formula & symmetry & theory & result \\
\hline
Nb-Rh-Au compound NbRh$_2$Au & P4/mmm, #123 & r2SCAN & ε$_1$ at 633 nm 13; ε$_2$ at 633 nm 48 \\
Ca-La-In compound CaLaIn$_2$ & P4/mmm, #123 & r2SCAN & number of electrons in occupied 5p states per In atom 2.3; In 5p-band center vs. E$_F$ (occupied states) -1.50 eV \\